{"formula": "WS2(0001)/CaF2(111) stack", "xc": "r²SCAN+rVV10", "work of separation per unit area [J/m²]": 0.243, "minimum distance across the interface d_min [Å]": 3.05, "interfacial dipole [eV]": 0.137}
{"formula": "TaB2(0001)/SrPd5(0001) stack", "xc": "r²SCAN+rVV10", "work of separation per unit area [J/m²]": 5.23, "minimum distance across the interface d_min [Å]": 2.69, "contact potential difference V_CPD [eV]": -0.193}